Simulation summary

SrAu3Ga in P63/mmc / r2SCAN meta-GGA / energy above the ground-state hull: 33 meV atom⁻¹ / E_coh: 3.56 eV per atom / Fermi-level density of states: 0.31 per eV per atom / band value of the electronic specific heat coefficient: 3.70 mJ/(mol K²) / calculated density: 11.29 g/cm^3 / formation energy with SOC: -0.573 eV per atom
rhombohedral Ni3AuSn6 in R-3m / r2SCAN meta-GGA / energy above the ground-state hull: 5 meV atom⁻¹ / E_coh: 3.86 eV per atom / Fermi-level density of states: 0.38 per eV per atom / band value of the electronic specific heat coefficient: 8.9 mJ/(mol K²) / calculated density: 9.07 g/cm^3 / formation energy with SOC: -0.163 eV per atom
orthorhombic YMg14Al in Amm2 / r2SCAN meta-GGA / energy above the ground-state hull: 51 meV atom⁻¹ / E_coh: 2.00 eV per atom / Fermi-level density of states: 0.40 per eV per atom / band value of the electronic specific heat coefficient: 15.0 mJ/(mol K²) / calculated density: 2.07 g/cm^3
orthorhombic Bi2CuZrS5 in Cmc2_1 / r2SCAN+rVV10 / energy above the ground-state hull: 65 meV atom⁻¹ / E_coh: 4.19 eV per atom / Fermi-level density of states: 0.23 per eV per atom / band value of the electronic specific heat coefficient: 4.95 mJ/(mol K²) / calculated density: 6.26 g/cm^3 / formation energy with SOC: -0.767 eV per atom